Simulation summary

DFT (r2SCAN) gives SrMgPd in #62 (remark: metallic, and in good metals electrons carry most of the heat) an electronic thermal conductivity by Wiedemann Franz at 300 K of 53 W/(m K), a bulk over shear modulus of 2.17, a longitudinal sound speed of 3.86 km/s, a transverse sound speed of 2.07 km/s, a mean sound speed of 2.31 km/s, a Debye temperature of 235 K and a minimum lattice thermal conductivity of 0.52 W/(m K).
DFT (r2SCAN) gives FeAl₃Si₂ in #60 (remark: metallic, and in good metals electrons carry most of the heat) an electronic thermal conductivity by Wiedemann Franz at 300 K of 9.9 W/(m K), a bulk over shear modulus of 1.42, a longitudinal sound speed of 8.06 km/s, a transverse sound speed of 4.86 km/s, a mean sound speed of 5.37 km/s, a Debye temperature of 660 K and a minimum lattice thermal conductivity of 1.7 W/(m K).